DFT-HSE06 run on monoclinic Sr4BiO(PO4)3 [P21/m] finished: calculated direct band gap = 5.69 eV, calculated fundamental gap including spin–orbit effects = 4.82 eV, calculated minimum direct band gap with spin-orbit coupling = 4.82 eV